Simulation summary

1. 2H-YCuO2 (P63/mmc, no. 194): PBEsol, on the structure from HSE06, of the electrons alone, at long wavelengths index of refraction (GGA-PBEsol) 2.242, Δn (PBEsol) 0.124
2. Zr2AgIn (I4/mmm, no. 139): optB86b-vdW mass per unit volume 8.20 g/cm³, E_compound − E_competing phases 36 meV per atom, N(EF) 1.08 per eV per atom
3. LaNiC2 (lanthanum nickel dicarbide) (Cc, no. 9): DFT-r2SCAN mass per unit volume 6.69 g/cm³, E_compound − E_competing phases 15 meV per atom, E_coh 6.28 eV/atom, N(EF) 0.41 per eV per atom
4. AgCl (P63mc): DFT-PBEsol lattice constant a 4.200 Å, unit-cell parameter c 6.685 Å, mass per unit volume 4.660 g/cm³, ⟨dNN⟩ 2.545 Å, shortest interatomic distance 2.545 Å [observed: AgCl (cerargyrite, Fm-3m): density = 5.556 g/cm³]